Computed values

trigonal ordered AlP0.5As0.5 (P3m1), +2.4% biaxial strain in the (11-20) plane / PET-OMat-S+D3(BJ) (machine-learned potential) / volume: 22 Å³ per atom